Calculated properties

brannerite-type CdV2O6 (C2/m), Mo on V's site by r2SCAN with HSE06 band edges (remark: further charges may be stable) => number of unpaired electrons in the +1 charge state 0.00, number of unpaired electrons in the 0 charge state 1
Li5 O4 Tl1 (P4_2/nmc), magnesium incorporated on the thallium sublattice by r2SCAN with HSE06 band edges => number of unpaired electrons in the 0 charge state 1, number of unpaired electrons in the -1 charge state 0.00
α-quartz SiO2 (P3221), Sb on Si's site by r2SCAN with HSE06 band edges => number of unpaired electrons in the +1 charge state 0.00, number of unpaired electrons in the 0 charge state 1, number of unpaired electrons in the -1 charge state 0.00
pyrite-type MgSe2, iodine incorporated on the selenium sublattice by r2SCAN with HSE06 band edges => number of unpaired electrons in the +1 charge state 0.00, number of unpaired electrons in the 0 charge state 1, number of unpaired electrons in the -1 charge state 0.00
AgCdInSe3 (Cm), Ag on Cd's site by r2SCAN+rVV10 with HSE06 band edges => number of unpaired electrons in the 0 charge state 1, number of unpaired electrons in the -1 charge state 0.00
Ge1 Nb2 Te4 (P2_1/c), fluorine incorporated on the tellurium sublattice, site 4e at 0.44 0.24 0.12 by r2SCAN+rVV10 with HSE06 band edges => number of unpaired electrons in the 0 charge state 1, number of unpaired electrons in the -1 charge state 0.00
Li2HfO3 (C2/c), interstitial Hf by r2SCAN with HSE06 band edges (remark: further charges may be stable) => number of unpaired electrons in the +4 charge state 0.00, number of unpaired electrons in the +2 charge state 0.00, number of unpaired electrons in the 0 charge state 0.00, number of unpaired electrons in the -1 charge state 1, number of unpaired electrons in the -2 charge state 0.00
Al1 P1 Se1 Zn1 (R3m), phosphorus vacancy by r2SCAN with HSE06 band edges (remark: further charges may be stable) => number of unpaired electrons in the +3 charge state 0.00, number of unpaired electrons in the +1 charge state 0.00, number of unpaired electrons in the 0 charge state 1, number of unpaired electrons in the -1 charge state 0.00, number of unpaired electrons in the -2 charge state 1, number of unpaired electrons in the -3 charge state 0.00
As1 Mg1 P1 Si1 (Cc), arsenic vacancy by r2SCAN with HSE06 band edges => number of unpaired electrons in the +3 charge state 0.00, number of unpaired electrons in the +2 charge state 1, number of unpaired electrons in the +1 charge state 0.00, number of unpaired electrons in the 0 charge state 1, number of unpaired electrons in the -1 charge state 0.00
Ga1 S5 Sc1 Sr2 (Cmc2_1), magnesium incorporated on the gallium sublattice by r2SCAN with HSE06 band edges => number of unpaired electrons in the +1 charge state 0.00, number of unpaired electrons in the 0 charge state 1, number of unpaired electrons in the -1 charge state 0.00
ordered Ba0.25Sr0.75O (Cmmm), lithium incorporated on the strontium sublattice, site 4f at 0.25 0.25 0.5 by r2SCAN with HSE06 band edges => number of unpaired electrons in the +1 charge state 0.00, number of unpaired electrons in the 0 charge state 1, number of unpaired electrons in the -1 charge state 0.00
RhPSe (P213), Rh vacancy by r2SCAN with HSE06 band edges (remark: further charges may be stable) => number of unpaired electrons in the +3 charge state 0.00, number of unpaired electrons in the +2 charge state 1, number of unpaired electrons in the +1 charge state 2, number of unpaired electrons in the -2 charge state 1, number of unpaired electrons in the -3 charge state 0.00